{"compound": "NbWS2Se2", "space_group": "P-6m2", "method": "PBE+D3(BJ)", "unit-cell volume (Z = 1) [Å³]": 115.2, "volume per atom [Å³]": 19.19}